We ran r²SCAN+rVV10 shifted to the HSE06 gap on I6 Na3 Pr1 in C2 (remark: 4f levels left out) and found that its threshold energy for direct absorption of 1 per micrometer is 4.28 eV, its calculated energy difference ΔE (absorption onset minus band gap) is 0.23 eV, its threshold energy for direct absorption of 10 per micrometer is 4.41 eV, its absorption coefficient at 589 nm from direct transitions is 0.00 per μm and its maximum theoretical PV efficiency for a 0.5-micrometer-thick absorber (direct absorption only) is 0.0 %. We ran r²SCAN+rVV10 on Ag2 F4 O2 Ru1 in C2/m and found that its distance to the convex hull is 48 meV per atom, its crystal binding energy relative to isolated atoms is 3.76 eV per atom and its mass density is 5.76 g/cm3. We ran PET-OMAD-S+D3(BJ) (machine-learned potential) on Ga4 S2 Se1 Te1 in Cm ((100) in-plane biaxial strain of +2%) and found that its lowest zone-centre optic mode frequency (negative when imaginary) is 54.83 cm⁻¹. We ran PET-OMat-S (machine-learned potential) on Hf1 Ni1 Si2 in Pmn2_1 and found that its cell volume per atom is 14 Å3/atom. We ran r²SCAN+rVV10 on As2 Ba1 Zn1 in Cmcm and found that its Drude plasma energy ħΩ_p is 4.81 eV, its rms Fermi velocity ⟨v_F²⟩^(1/2) is 9.63 ×10⁵ m/s, its ρ_0 × λ is 22.1 ×10⁻¹⁶ Ω m², its minimum plasma frequency is 0.82 eV, its maximum plasma frequency is 6.75 eV and its electrical resistivity times electron mean free path (ρ·λ) for transport along the best axis is 11.6 ×10⁻¹⁶ Ω m². When n-type conduction in Ba4 F10 Sn1 in I4/m is calculated with HSE06 with spin–orbit coupling, the 900 K Seebeck coefficient when doped to 1e+18 carriers per cubic centimeter is -738 uV/K, the 900 K Seebeck coefficient when doped to 1e+19 carriers per cubic centimeter is -539 uV/K, the 900 K Seebeck coefficient when doped to 1e+20 carriers per cubic centimeter is -341 uV/K and the 900 K Seebeck coefficient when doped to 1e+21 carriers per cubic centimeter is -142 uV/K. When an Al-on-Pb substitution in O3 Pb1 Rb2 in Pnma is calculated with r²SCAN with HSE06 band edges, the (+/0) CTL above the VBM is 1.33 eV, the acceptor ionization energy (0/−) is 1.93 eV and the (0/−) CTL below the CBM is 0.81 eV. We ran r²SCAN on Be1 Ca1 N4 Zr2 in Cmcm and found that its average volume of calcium atoms by Bader partitioning is 12.1 Å^3, its average volume of beryllium atoms by Bader partitioning is 1.6 Å^3, its average volume of zirconium atoms by Bader partitioning is 10.5 Å^3 and its average volume of nitrogen atoms by Bader partitioning is 14.9 Å^3.